First-principles data

According to r²SCAN, AlGa4Ag3Sr2 [P-4m2] has a number of electrons in occupied 4d states per Ag atom of 9.7, a centre of gravity of the occupied Ag 4d states with respect to the Fermi energy of -5.29 eV, a number of electrons in occupied 4s states per Ga atom of 1.4, a centre of gravity of the occupied Ga 4s states with respect to the Fermi energy of -6.18 eV, a number of electrons in occupied 4p states per Ga atom of 2.6 and a centre of gravity of the occupied Ga 4p states with respect to the Fermi energy of -2.45 eV. At the r²SCAN level, Pt6Ca3Si2 [Im-3m] shows an average Ca Bader charge of 1.39 e, an average Pt Bader charge of -0.96 e and an average Si Bader charge of 0.92 e. According to GGA-PBEsol, MgZn4Te5 [I-4m2] has a calculated VBM–CBM gap of 1.36 eV. According to HSE06 + SOC, electrons in MoSeS [P-3m1] has a peak τ-scaled power factor σS²/τ at 300 K under the constraint abs(S) ≥ 100 μV K⁻¹ of 27 ×10¹⁰ W/(m K² s). According to r²SCAN, V3TiB4 [Pmm2] has a DOS(EF) of 0.30 per eV per atom. At the GGA-PBEsol level, ordered Ge0.125Si0.875 [R-3m] (+0.8% in-plane biaxial strain, (0001)-oriented (pseudocubic {111})) shows an a of 4.953 Å and a c lattice constant of 24.78 Å. According to r2SCAN+U+rVV10, Cs3NaCr2Br9 [P-3m1] has a net magnetic moment μ of 0.47 Bohr magnetons per atom. At the r²SCAN level, AlTi2Ge3 [Amm2] shows a Fermi-level DOS projected onto Ti 3d orbitals (per eV per Ti atom) of 0.67, a Fermi-level DOS projected onto Al 3p orbitals (per eV per Al atom) of 0.11, a Fermi-level DOS projected onto Ge 4s orbitals (per eV per Ge atom) of 0.010 and a Fermi-level DOS projected onto Ge 4p orbitals (per eV per Ge atom) of 0.080.